Computed values

When Sr2IrPtGe6 in Amm2 is calculated with r²SCAN+SOC, the unit-cell volume is 407.7 Å³ and the number of formula units Z is 2.
When FePt₂Ni in P4/mmm is calculated with EAM (force field), the unit cell volume (4 atoms) is 50.90 Å³.
When TiMnFe₄ in P3m1 is calculated with r²SCAN, the volume of the unit cell (6 atoms) is 76.80 Å³ and the volume per atom is 12.80 Å³.
We ran GGA-PBE on fluorite-type PtGa2 in Fm-3m and found that its unit-cell volume is 217.2 Å³, its number of formula units Z is 4 and its volume per atom is 18.10 Å³.
When Cs₂La₂TeSe₃ in P3m1 is calculated with B3LYP, the unit cell volume is 319.0 Å³ and the number of atoms in the cell is 8.
When Ca3SnF2 in Cmcm is calculated with LDA, the unit cell volume (Z = 4) is 523.0 Å³ and the volume per atom is 21.79 Å³.
When TiAl2 in P63/mmc is calculated with vdW-DF-cx, the cell volume (12 atoms) is 189.8 Å³.
We ran GGA-PBEsol on Si-III and found that its unit cell volume is 289.3 Å³, its number of atoms in the cell is 16 and its volume per atom is 18.08 Å³.
We ran MEAM (force field) on CrCo in P4/mmm (remark: doubtful: it relaxed to a cell whose proportions differ from the given one's by over 8%) and found that its volume of the unit cell (Z = 1) is 22.59 Å³.
When TaP in I4₁md is calculated with r²SCAN+SOC, the cell volume is 126.1 Å³ and the number of formula units Z is 4.
We ran HSE on ordered InAs₀.₄Sb₀.₆ in R3̄m and found that its unit cell volume (hexagonal axes) is 777.9 Å³ and its number of atoms in the cell is 30.
When PbMgS₂ in Cm is calculated with vdW-DF-cx (remark: doubtful), the unit cell volume is 184.8 Å³ and the number of atoms in the cell is 8.
We ran LDA on In2Ga3As3Bi2 in R3m and found that its conventional cell volume (hexagonal axes, 30 atoms) is 825.9 Å³.
When Ga₄TeSeS₂ in P3m1 is calculated with SevenNet-l3i5+D3(BJ) (machine-learned potential), the unit-cell volume is 198.5 Å³ and the number of atoms in the cell is 8.
We ran HSE on LiYS₂ in R3̄m and found that its unit cell volume (hexagonal axes) is 243.0 Å³, its number of atoms in the cell is 12 and its volume per atom is 20.25 Å³.
We ran r²SCAN+rVV10 on InSe in Pmmn and found that its unit cell volume (Z = 6) is 328.9 Å³.
When AgAlSnS₄ in I4̄ is calculated with PET-OMat-S+D3(BJ) (machine-learned potential), the cell volume V (14 atoms) is 324.3 Å³ and the volume per atom is 23.17 Å³.
When AlB₆N₇ in Fmm2 is calculated with PBE+D3(BJ), the unit cell volume is 527.6 Å³ and the number of formula units Z is 4.
We ran r²SCAN on DyMn₂Si₂ in I4/mmm and found that its unit cell volume is 157.2 Å³ and its number of atoms in the cell is 10.
We ran r²SCAN+rVV10 on C₁₆H₁₂O₄Sn in P4̄2₁c and found that its conventional cell volume (Z = 2) is 718.7 Å³.
We ran r²SCAN on Ir₃Ag₇ in Cmmm and found that its unit cell volume (20 atoms) is 334.2 Å³.
We ran r²SCAN on Ca₄CuZn₃ in Pmm2 and found that its unit-cell volume (8 atoms) is 204.6 Å³ and its volume per atom is 25.57 Å³.
When MnB2O4 in C2221 is calculated with r²SCAN+U, the volume of the unit cell (28 atoms) is 237.4 Å³.
When CdZrZn in P4/nmm is calculated with HSEsol, the unit cell volume is 114.2 Å³ and the number of atoms in the cell is 6.